| Crystal | Space group | System | Method | Remark | WF [eV] | experimental value |
|---|---|---|---|---|---|---|
| L10 CuAu | P4/mmm | (110) surface | PBE | - | 4.9 | - |
| Pt2Si2Sm | #129 | (100) slab | r²SCAN | - | 4.2 | - |
| BaCaMg2Si2 | P4/nmm | (001) surface | PBE | - | 1.6 | - |
| WGeSi (100) | #107 | thickness t = 4.9 Å | PBE | - | 4.8 | - |
| Ag$_{2}$CuAl$_{2}$ (001) | #71 | thickness t = 13.6 Å | PBE | - | 4.2 | - |
| CaPd$_{2}$Si$_{2}$ (112) | #139 | - | r²SCAN | - | 4.2 | - |
| NbPtSi | Pnma | (001) surface | r²SCAN | - | 4.5 | - |
| NbW$_{2}$S$_{6}$ | - | neutral V$_{S}$ (next to 2 Nb and 1 W) in a sheet, 27 atoms per supercell | r²SCAN | doubtful | 6.0 | - |
| NiCuO$_{4}$ (110) | #74 | thickness t = 7.9 Å | PBEsol | - | 6.7 | - |
| CaLaCuSi$_{2}$ (010) | #63 | - | r²SCAN | - | 2.5 | - |
| BaPrNi$_{2}$ (001) | #59 | without spin polarization | r²SCAN | - | 2.0 | - |
| TaMo | Cmmm | (100) surface, 8.0 Å film | PBE | - | 3.8 | - |
| Ca4Co2Al4Si9 | P-3m1 | (01-13) surface, no spin | r²SCAN | - | 4.2 | - |
| KMg$_{2}$Pt (010) | #63 | - | r2SCAN+rVV10 | - | 1.9 | - |
| Ba$_{2}$Lu$_{4}$Rh$_{11}$ (0001) | #164 | - | PBE | - | 1.8 | - |
| Cu3Au-type Pd$_{3}$Pb (111) | - | - | PBE | - | 4.5 | - |
| MoReS$_{4}$ | - | sheet, +1% in-plane biaxial strain | r2SCAN+SOC | - | 4.5 | - |
| CsCeRh$_{5}$As$_{2}$ (001) | #123 | - | PBE | - | 1.2 | - |
| ZrTiGe$_{2}$Si$_{2}$ (100) | #5 | thickness t = 8.7 Å | PBEsol | - | 4.1 | - |
| tungsten mononitride (WN) | #186 | (10$\bar{1}$0) surface, thickness t = 7.5 Å | PBE | - | 4.4 | WN (phase not stated): work function = 5 eV |
| NbNiB (111) | #63 | without spin polarization | r²SCAN | - | 4.5 | - |
| ordered Hf$_{0.75}$Zr$_{0.25}$N (100) | #44 | thickness t = 4.8 Å | PBE | - | 3.7 | - |
| Cu$_{5}$Al (100) | #12 | thickness t = 12.7 Å | PBE | - | 4.9 | - |
| Ag$_{7}$Sb (001) | #59 | - | r²SCAN | - | 4.3 | - |
| ZrHg (101) | #123 | - | PBE | - | 4.2 | - |
| ZrGa2 | I4/mmm | (001) surface | r²SCAN | - | 4.0 | - |
| cobalt disilicide (CoSi$_{2}$) | - | (110) film, approximately 9 Å thick, with Ti on the outermost Si sites | PBE | - | 4.3 | - |
| SnBi | I-4m2 | (100) surface, 12.4 Å film | LDA | - | 4.3 | - |